r2SCAN predicts that IrLiCs2Br6 (P-3m1, trigonal) has a unit cell volume (Z = 1) of 319.7 Å³ and a volume per atom of 31.97 Å³.
r2SCAN predicts that InCdLiSe3 (P1, triclinic) has a unit cell volume (6 atoms) of 162.6 Å³.